DFT results

Calculations on Mn2O(CN2) [P-6m2] with DFT-r2SCAN yield a largest atomic moment of 4.09 μB, a magnetisation of 0.00 T and a lead of parallel spins over the best other order of -171.4 meV per magnetic atom.